First-principles data

La2Ti4O11 (C2/c), (10-1) surface, ending in O over O and La, from the bulk band edges by DFT-r2SCAN => E_vac − E_CBM 3.52 eV
NASICON-type BaZr4(PO4)6, (01-12) slab, top layer P, then O, from the bulk band edges by DFT-r2SCAN => E_vac − E_CBM 2.10 eV
orthorhombic ZnSnN2 (Pna21), (010) slab, 10.1 Å thin film by DFT-PBEsol => E_vac − E_CBM 5.07 eV
LaCoPdP2 (P4/nmm), (110) surface, 4.1 Å film by DFT-HSE06 (remark: doubtful) => E_vac − E_CBM 3.30 eV
Ge1 O5 Sn1 Sr1 (C2/c), (100) slab, top layer O, then O and SrSnGeO, from the bulk band edges by DFT-r2SCAN => E_vac − E_CBM 3.75 eV
F3 O5 V3 (Cc), (010) slab, top layer F, then F and 2 O, from the bulk band edges by DFT-HSE06 => E_vac − E_CBM 6.15 eV
As1 Ga2 In1 Sb2 (Cm), (010) slab, 8.6 Å thin film by GAM => E_vac − E_CBM 3.71 eV
Ba8 Bi4 F2 O1 (I4/mmm), (101) slab, top layer Ba, then Bi, Ba and F, from the bulk band edges by r2SCAN+rVV10 => E_vac − E_CBM 2.04 eV
AgBiF4 (P4/mmm), (100) surface, ending in half a plane of AgF2 over BiF2, from the bulk band edges by DFT-r2SCAN => E_vac − E_CBM 4.10 eV
Ge3 N4 (I-43d), (310) slab, top layer 2 Ge, then N, from the bulk band edges by DFT-HSE06 => E_vac − E_CBM 3.29 eV
stannite Cu2HgSiTe4 (I-42m), (110) slab, top layer Te, then 2 Cu, from the bulk band edges by r2SCAN+rVV10 => E_vac − E_CBM 4.90 eV
Br10 Co1 Er6 (P-1), (010) slab, top layer Br, then Br and Er, from the bulk band edges by r2SCAN+rVV10 (remark: 4f levels left out) => E_vac − E_CBM 3.79 eV
Co3 Rb2 S4 (Ibam), (110) slab, top layer a half layer of Co, then 2 S and Rb, from the bulk band edges by DFT-HSE06 => E_vac − E_CBM 3.23 eV
K3Na2I5 (Immm), (010) surface, 6.8 Å film by GAM => E_vac − E_CBM 1.99 eV
Bi1 Sb1 Se1 Te2 (Cm), sheet, 1-layer by r2SCAN+rVV10 (remark: doubtful) => E_vac − E_CBM 4.70 eV
Ba1 Hf1 O8 V2 (P-3m1), (10-12) slab, top layer O, then O, from the bulk band edges by DFT-r2SCAN => E_vac − E_CBM 4.15 eV